Calculated properties

[r2SCAN+U] MnZnO3 in R-3, No. 148: total magnetic moment = 3.0 μB/formula unit
[DFT (r2SCAN)] Ag2HgSnSeS3 in Cm: total magnetic moment = 0.00 μB/formula unit